Simulation summary

compound & symmetry & case & measured & method & remark & result \\
\hline
TmNi4In & No. 216 & - & - & DFT-r2SCAN & - & abs. cross section per particle volume (small sphere in water, 400–700 nm) 21 μm²/μm³; abs. cross section per particle volume (small sphere in water, 700–1350 nm) 4.2 μm²/μm³ \\
Sc6PTe5 & C2/m & - & - & DFT-r2SCAN & - & product of resistivity and electron mean free path along the least favourable axis 44.8 ×10⁻¹⁶ Ω m²; charge-current spin polarization P$_{j}$ -72 % \\
SrIrTeO$_{6}$ & P312 & - & - & DFT-r2SCAN & - & Pugh's ratio B/G 2.29; longitudinal sound velocity 5.06 km s⁻¹; transverse sound velocity 2.66 km s⁻¹; v$_{m}$ 2.97 km s⁻¹; T$_{Debye}$ 365 K; κ$_{ph}$,min 0.98 W/(m·K) \\
ordered Sn$_{0.5}$Ge$_{0.5}$Te & Pm & - & - & DFT-HSE06 & - & calculated band-gap energy 0.25 eV \\
Co$_{2}$Ni$_{7}$Pt$_{2}$ & C2/m & - & - & DFT-r2SCAN & - & spontaneous magnetization 0.90 T; spin polarization of the density of states at the Fermi level -75 % \\
cubic Pt(110)/cubic CoAl$_{2}$O$_{4}$(110) interface, lattice match 2 & - & - & - & r²SCAN+rVV10 with HSE06 band edges & this method failed a lab check: a barrier's change between two metals on one substrate & electron Schottky barrier 3.21 eV; hole Schottky barrier 1.87 eV \\
TlLi2BiCl6 & R-3 & at 1 GPa & - & SCAN0 & - & calculated band-gap energy 5.01 eV \\
BiMgO$_{3}$ & R3 & T/K = 300 & - & DFT-r2SCAN & - & a-axis lattice thermal conductivity 3.5 W/(m·K); b-axis lattice thermal conductivity 3.5 W/(m·K); c-axis lattice thermal conductivity 3.6 W/(m·K) \\
Ba3SrAs & R-3m & La substituting for Ba, 1 in 21 & - & MS0 & - & average DOS within approximately ±0.4 eV of the Fermi level 0.932 states/eV per atom \\
Mg$_{3}$PdAg$_{2}$ & P-3m1 & - & - & DFT-r2SCAN & - & formation energy -0.38 eV atom⁻¹ \\
PtSe & P42/mmc & - & - & DFT-r2SCAN & - & 11 component of the elastic stiffness tensor in Voigt notation 172 GPa; 12 component of the elastic stiffness tensor in Voigt notation 48.2 GPa; 13 component of the elastic stiffness tensor in Voigt notation 106 GPa; 33 component of the elastic stiffness tensor in Voigt notation 271 GPa; 44 component of the elastic stiffness tensor in Voigt notation 18.6 GPa; 66 component of the elastic stiffness tensor in Voigt notation 7.5 GPa \\
10H-silicon carbide & P3m1 & - & SiC (4H, P63mc): band gap 3.26 eV (300 K) & B3LYP & - & calculated band-gap energy 3.66 eV \\
chalcopyrite CdSnP2 & I-42d & +3% shear strain between [110] and [001] & - & DFT-PBEsol & - & frequency of the lowest Γ-point optical mode (negative values denote imaginary frequencies) 56.07 cm^-1 \\
InSb (indium antimonide) & - & $\mathrm{In_{i}}$, under the most favorable growth conditions for the defect & - & r²SCAN+rVV10 with HSE06 band edges & - & E$_{form}$ at the VBM (q = +1) 1.07 eV; E$_{form}$ at the VBM (q = 0) 1.43 eV \\
ScHfZr$_{3}$ & Cm & +2.4% (001) biaxial strain & - & DFT-HSE06 & - & average DOS within approximately ±0.2 eV of the Fermi level 1.163 states/eV per atom; ΔE vs. the undeformed cell 11.65 meV atom⁻¹; mean in-plane stress (negative in compression) 3.189 GPa \\
Bi$_{4}$NbO$_{8}$Br & Pbcn & - & - & r²SCAN shifted to the HSE06 gap & - & index of refraction along a at a wavelength of 589 nm 2.49; refractive index at 589 nm for light polarized along b 2.45; refractive index along the c axis at 589 nm 2.39 \\
La2PdIn2 & C2/m & - & - & DFT-r2SCAN & - & unscreened Drude plasma energy 2.77 eV; lowest of the three principal unscreened plasma energies 1.66 eV; ħω of the lowest plasmon 11.34 eV; −ε′/ε″ (633 nm) 0.14; solar absorptance of an opaque sample 45 %; visible light transmittance of a 10 nm film 31 % \\
rock-salt YN & Fm-3m & -0.8% biaxial strain in the (110) plane & - & DFT (LDA) & - & frequency of the lowest Γ-point optical mode (negative values denote imaginary frequencies) 180.7 cm^-1 \\
CaFeO3 & Pnma & - & - & DFT-HSE06 & - & total magnetic moment per atom 0.80 μ_B/atom \\
C$_{20}$H$_{22}$N$_{2}$O$_{10}$ & P-1 & - & - & DFT-HSE06 & - & calculated lowest direct bandgap 3.23 eV; calculated band-gap energy (incl. SOC) 3.15 eV \\
Hg$_{3}$Zn$_{5}$S$_{5}$Se$_{3}$ & P3m1 & +1% (0001) biaxial strain & - & MACE-MPA-0 (machine-learned potential) & - & ΔE vs. the undeformed cell 1.357 meV atom⁻¹; mean in-plane stress (negative in compression) 0.900 GPa \\
Tl3Sr2UTe6 & C2/m & - & - & r²SCAN+rVV10 & - & average QTAIM atomic volume of Tl 32.8 Å^3; average QTAIM atomic volume of Sr 20.6 Å^3; average QTAIM atomic volume of U 22.3 Å^3; average QTAIM atomic volume of Te 46.1 Å^3 \\
HfGeO$_{4}$ (hafnium germanate) & I4$_{1}$/a & (101) surface plane, O termination above Ge, from the bulk band edges & - & DFT-HSE06 & - & conduction band minimum below the vacuum level 2.87 eV \\
CaAgScSe$_{3}$ & Cmcm & - & - & DFT-r2SCAN & - & formation energy relative to the convex hull 99 meV atom⁻¹; cohesive energy per atom 4.29 eV atom⁻¹; density 5.18 g/cm³ \\